Crystal & Space group & Theory & Result \\
\hline
Al3V3N8 & Pm & PBEsol & cell volume 164.3 Å³; number of atoms in the cell 14; volume per atom 11.73 Å³ \\
triclinic TlMn(BO3)2 & P-1, no. 2 & r²SCAN+U & unit cell volume 103.2 Å³; number of formula units Z 1 \\
trigonal Nb3TiSi2Sn2 & P3m1, no. 156 & PBEsol & cell volume (Z = 1) 148.6 Å³ \\
hexagonal Ni2PbGa2 & P6_3/mmc, no. 194 & r²SCAN+rVV10 & conventional cell volume 163.0 Å³; number of formula units Z 2 \\
monoclinic ZnB12O14(OH)10 & P2_1/c, no. 14 & r²SCAN+rVV10 & unit cell volume (Z = 2) 817.8 Å³; volume per atom 8.700 Å³ \\
trigonal CoPd4Ni3 & P3m1, no. 156 & PET-OMat-S (machine-learned potential) & unit cell volume (Z = 1) 106.0 Å³ \\
SrGeF6 & Fm-3m & rev-vdW-DF2 & unit-cell volume 610.7 Å³; number of formula units Z 4; volume per atom 19.09 Å³ \\
MnFeAl & Fmm2 & rev-vdW-DF2 & unit-cell volume 135.4 Å³; number of formula units Z 4; volume per atom 11.29 Å³ \\
cubic Fe64SnSi63 & Pm-3m, no. 221 & PBEsol & volume of the unit cell 1313 Å³; number of atoms in the cell 128 \\
rhombohedral RuAl & R-3m, no. 166 & LDA & conventional cell volume (hexagonal axes) 80.94 Å³; number of atoms in the cell 6 \\
cubic La6Mg23Bi & Fm-3m, no. 225 & r2SCAN & unit-cell volume 3196 Å³; number of formula units Z 4 \\
cubic Cs2TeI6 & Fm-3m, no. 225 & PBE & unit cell volume 1765 Å³; number of atoms in the cell 36 \\
NiCu2 & I4/mmm & EAM (force field) & cell volume V 69.21 Å³; number of formula units Z 2 \\
trigonal ordered W0.5Mo0.5S1.75Te0.25 & P3m1, no. 156 & PBE+D3(BJ) & cell volume (12 atoms) 217.1 Å³ \\
monoclinic EuGaO3 & C2/m, no. 12 & PET-OMat-S (machine-learned potential) & unit cell volume 287.6 Å³; number of formula units Z 4 \\
triclinic Ru4O3F9 & P1, no. 1 & r2SCAN & unit cell volume (32 atoms) 386.9 Å³ \\